Simulation summary

| Compound | Space group | Functional | Remark | Result |
|---|---|---|---|---|
| tetragonal CaCu4Zn2 intermetallic | #139 | N12 | - | cell volume V (Z = 2) 205.6 Å³; volume per atom 14.68 Å³ |
| monoclinic F1 H1 O9 Zn9 | #8 | HSE06+D3 | - | unit cell volume 921.6 Å³; number of atoms in the cell 80; volume per atom 11.52 Å³ |
| monoclinic CsLiSnO3 (cesium lithium tin oxide) | #11 | r2SCAN meta-GGA | - | unit cell volume (Z = 2) 189.1 Å³; volume per atom 15.76 Å³ |
| rhombohedral LuScTe2 (lutetium scandium telluride) | #166 | DFT (PBEsol) | - | unit cell volume (hexagonal axes) 306.0 Å³; number of formula units Z 3; volume per atom 25.50 Å³ |
| tetragonal TaRh intermetallic | #123 | BEEF-vdW | - | conventional cell volume 32.11 Å³; number of atoms in the cell 2; volume per atom 16.06 Å³ |
| monoclinic Al1 P1 S2 | #13 | OFR2 | - | conventional cell volume (8 atoms) 148.1 Å³ |
| cubic LiGa2Ge (lithium gallium germanide) | #225 | DFT (PBEsol) | - | volume of the conventional unit cell (Z = 4) 277.9 Å³; volume per atom 17.37 Å³ |
| monoclinic MnCo2Pt5Ni2 intermetallic | #10 | HSE06 hybrid DFT | doubtful: the cell isn't fully relaxed | unit cell volume (10 atoms) 142.4 Å³; volume per atom 14.24 Å³ |